{"compound": "ScZnGaAl", "space_group": "Pmmm", "method": "r²SCAN", "ε_1 at 633 nm": 7.2, "optical dielectric constant (imaginary part, 633 nm)": 32}
{"compound": "PbZnF₆", "space_group": "R3̄, #148", "system": "holes", "method": "HSE06 with spin–orbit coupling", "S (900 K, doping 1e+18 cm⁻³) [μV/K]": 838, "S (900 K, doping 1e+19 cm⁻³) [μV/K]": 640, "S (900 K, doping 1e+20 cm⁻³) [μV/K]": 441, "S (900 K, doping 1e+21 cm⁻³) [μV/K]": 242}
{"compound": "rock-salt ScN", "space_group": "Fm3̄m, #225", "measured": "smallest direct gap 2.1 eV (rock-salt)", "method": "HSE", "calculated direct band gap [eV]": 1.99}
{"compound": "Ti₃Se₂S₄", "space_group": "P3m1, #156", "method": "r²SCAN+D4", "volume [Å3/atom]": 20.4}
{"compound": "Bi4FeS7", "space_group": "C2/m", "system": "(001) surface, ending in S over Bi", "method": "r²SCAN", "mean surface energy γ [J m-2]": 0.19, "mean surface stress (f_xx + f_yy)/2 (tension positive) [N/m]": -0.2}
{"compound": "BiIn₂SbO₈", "space_group": "Cmmm, #65", "method": "r²SCAN", "remark": "without LO-TO splitting", "maximum zone-center phonon frequency (no LO-TO splitting) [cm⁻¹]": 735}
{"compound": "pyrochlore Ca₂Ta₂O₇(100) covered by cubic In₂O₃(100)", "method": "r²SCAN+rVV10", "shortest nearest-neighbour distance across the interface [angstrom]": 1.87}
{"compound": "a-Al₂O₃–HfO₂–Ta₂O₅ (29.4 mol% Al₂O₃, 52.9 mol% HfO₂, 17.6 mol% Ta₂O₅)", "method": "r²SCAN+rVV10", "remark": "a learned potential made the glass", "optical dielectric constant": 3.86, "ε_s": 15.8}
{"compound": "CaLaNiFeO₆", "space_group": "Pc, #7", "system": "at 300 K", "method": "r²SCAN+U", "frequency at which the normalised accumulated lattice thermal conductivity reaches 50% [cm⁻¹]": 57, "frequency at which the normalised accumulated lattice thermal conductivity reaches 90% [cm⁻¹]": 283}
{"compound": "Ba₂AgAl₃Ge₄", "space_group": "P4̄m2, #115", "method": "r²SCAN", "product of resistivity and electron mean free path along the least favourable axis [×10⁻¹⁶ Ω m²]": 126}
{"compound": "K2HgTe2", "space_group": "C2/m", "system": "(110) surface, 14.6 Å film", "method": "MS-PBEl", "conduction band minimum below the vacuum level [eV]": 1.41}
{"compound": "perovskite LaRhO₃(100) on a cubic LaAlO₃(110) substrate", "method": "r²SCAN+rVV10 with HSE06 band edges", "ΔE_v (LaRhO₃ relative to LaAlO₃) [eV]": 1.31, "ΔE_c (LaRhO₃ relative to LaAlO₃) [eV]": -1.41}
{"compound": "V₂Rh₃Ir₃", "space_group": "Pmmm, #47", "method": "r²SCAN", "L* value": 88, "CIELAB a*": -1, "CIE b*": -2, "CIELAB chroma C*": 3}
{"compound": "NiRu₅Al₆", "space_group": "Immm, #71", "method": "r²SCAN", "imaginary dielectric function ε_2 (interband only) at 0.5 eV": 62, "imaginary dielectric function ε_2 (interband only) at 0.75 eV": 22, "imaginary dielectric function ε_2 (interband only) at 1 eV": 12, "imaginary dielectric function ε_2 (interband only) at 1.25 eV": 7.8, "imaginary dielectric function ε_2 (interband only) at 1.5 eV": 6.9, "imaginary dielectric function ε_2 (interband only) at 2 eV": 9.1}
{"compound": "a-Ta₂O₅–Al₂O₃–ZrO₂ (60.2 mol% Ta₂O₅, 25 mol% Al₂O₃, 14.8 mol% ZrO₂)", "method": "r²SCAN+rVV10", "remark": "a learned potential made the glass; this method failed its lab check; its conductivities tend to be low", "κ_AF at 100 K [W m⁻¹ K⁻¹]": 0.338, "κ_AF at 150 K [W m⁻¹ K⁻¹]": 0.462, "κ_AF at 200 K [W m⁻¹ K⁻¹]": 0.552, "κ_AF at 250 K [W m⁻¹ K⁻¹]": 0.620, "κ_AF at 400 K [W m⁻¹ K⁻¹]": 0.740, "κ_AF at 500 K [W m⁻¹ K⁻¹]": 0.781}
{"compound": "Zn8SeTe7", "space_group": "P3m1", "method": "r²SCAN", "calculated lowest direct band-gap energy E_dir [eV]": 1.210}